{"formula": "Sc2MnRh5B2", "sg": "P4/mbm", "xc": "r²SCAN", "volume of the conventional unit cell [Å³]": 265.2, "number of formula units Z": 2}
{"formula": "MgCdWGeO6", "sg": "R3", "xc": "PET-OMat-S (machine-learned potential)", "unit cell volume (hexagonal axes, Z = 3) [Å³]": 388.9}
{"formula": "Zn₅S₂Se₂Te", "sg": "C2/m", "xc": "GGA-PBEsol", "unit cell volume [Å³]": 370.1, "number of formula units Z": 2}
{"formula": "EuHO", "sg": "P4/nmm", "xc": "r2SCAN+rVV10", "volume of the conventional unit cell [Å³]": 85.50, "number of atoms in the cell": 6, "volume per atom [Å³]": 14.25}
{"formula": "Cs₂Sn₃Br₈", "sg": "C2/m", "xc": "r2SCAN+rVV10", "volume of the unit cell [Å³]": 1026, "number of atoms in the cell": 26}
{"formula": "Zr₂NiSi₂", "sg": "P4/mbm", "xc": "r²SCAN", "volume of the conventional unit cell (Z = 2) [Å³]": 160.6}
{"formula": "Nb₃AlN₂", "sg": "P6₃/mmc", "xc": "r2SCAN+SOC", "unit cell volume (Z = 2) [Å³]": 157.5}
{"formula": "In₂AlP₂As", "sg": "Cm", "xc": "revPBE+D3(BJ)", "cell volume V (24 atoms) [Å³]": 580.5}
{"formula": "Ag₂BiSbSe₄", "sg": "Imma", "xc": "r²SCAN", "cell volume V [Å³]": 780.8, "number of atoms in the cell": 32, "volume per atom [Å³]": 24.40}
{"formula": "ZnIn₂SnO₆", "sg": "Ibca", "xc": "r²SCAN", "unit-cell volume (Z = 8) [Å³]": 991.2, "volume per atom [Å³]": 12.39}
{"formula": "NiTa₂O₆", "sg": "Cmmm", "xc": "GGA-PBEsol", "remark": "not the ground state", "unit-cell volume [Å³]": 403.4, "number of formula units Z": 4}
{"formula": "Hf₄W", "sg": "I4/m", "xc": "GGA-PBEsol", "volume of the unit cell (10 atoms) [Å³]": 202.0}
{"formula": "BaBi", "sg": "P6̄m2", "xc": "r²SCAN", "volume of the conventional unit cell [Å³]": 183.8, "number of atoms in the cell": 4, "volume per atom [Å³]": 45.95}
{"formula": "Ag₆GaSn", "sg": "P6̄m2", "xc": "PET-OMat-S (machine-learned potential)", "cell volume V [Å³]": 148.2, "number of atoms in the cell": 8}
{"formula": "InAl₂NSb₂", "sg": "Cm", "xc": "r²SCAN", "volume of the conventional unit cell [Å³]": 279.1, "number of atoms in the cell": 12, "volume per atom [Å³]": 23.26}
{"formula": "Pt₃NiAl₄", "sg": "R3", "xc": "MACE-MPA-0 (machine-learned potential)", "volume of the conventional unit cell (hexagonal axes, Z = 3) [Å³]": 340.5}
{"formula": "K2Si4O9", "sg": "P63/m", "xc": "r2SCAN+D3", "unit cell volume (30 atoms) [Å³]": 356.7}
{"formula": "ZnInAsTe", "sg": "R3m", "xc": "r2SCAN+SOC", "conventional cell volume (hexagonal axes, Z = 3) [Å³]": 343.1}
{"formula": "TiZn2Sn", "sg": "P4/mmm", "xc": "r2SCAN-L", "unit-cell volume (4 atoms) [Å³]": 66.95}
{"formula": "NaGaTe2", "sg": "I4/mcm", "xc": "PET-OMat-S (machine-learned potential)", "unit cell volume [Å³]": 474.3, "number of atoms in the cell": 16}
{"formula": "MgSn3", "sg": "I4/mmm", "xc": "GGA-PBEsol", "unit cell volume (8 atoms) [Å³]": 200.0, "volume per atom [Å³]": 25.00}
{"formula": "famatinite-type InGa3P4", "sg": "I-42m", "xc": "r²SCAN", "unit cell volume [Å³]": 344.3, "number of formula units Z": 2, "volume per atom [Å³]": 21.52}
{"formula": "ScCuNiSn", "sg": "F4̄3m", "xc": "WC", "volume of the unit cell (16 atoms) [Å³]": 244.0}
{"formula": "AuCu₇", "sg": "Fm3̄m", "xc": "AM05", "conventional cell volume [Å³]": 389.0, "number of formula units Z": 4}
{"formula": "SnMoTe₄", "sg": "P3m1", "xc": "vdW-DF-C09", "unit-cell volume (Z = 1) [Å³]": 165.8}
{"formula": "TaTiN2", "sg": "Imm2", "xc": "GGA-PBE", "unit cell volume (Z = 4) [Å³]": 166.3}
{"formula": "Ba₂FeTaO₆", "sg": "P4/mmm", "xc": "CHGNet 0.3.0 (machine-learned potential)", "remark": "not the ground state", "cell volume [Å³]": 139.0, "number of formula units Z": 1}
{"formula": "ZrWSi₄", "sg": "F222", "xc": "MACE-MPA-0 (machine-learned potential)", "cell volume V (Z = 4) [Å³]": 358.2}
{"formula": "Zn₃CdHg₆S₄Te₆", "sg": "Pm", "xc": "r²SCAN", "unit cell volume [Å³]": 589.1, "number of formula units Z": 1}
{"formula": "Co₆MnO₈", "sg": "R3̄m", "xc": "MACE-MPA-0 (machine-learned potential)", "remark": "doubtful", "unit cell volume (hexagonal axes) [Å³]": 475.9, "number of atoms in the cell": 45, "volume per atom [Å³]": 10.58}
{"formula": "LaCrO₃", "sg": "Pnma", "xc": "r2SCAN+rVV10", "unit cell volume (20 atoms) [Å³]": 232.4, "volume per atom [Å³]": 11.62}
{"formula": "half-Heusler YNiBi", "sg": "F-43m", "xc": "rSCAN", "unit cell volume [Å³]": 267.8, "number of atoms in the cell": 12}